{"compound": "RbGeB3O7", "space_group": "Pna21, No. 33", "method": "r2SCAN", "stiffness matrix element C11 [GPa]": 66.2, "stiffness matrix element C12 [GPa]": 19.7, "stiffness matrix element C13 [GPa]": 17.6, "stiffness matrix element C22 [GPa]": 38.8, "stiffness matrix element C23 [GPa]": 14.5, "stiffness matrix element C33 [GPa]": 125}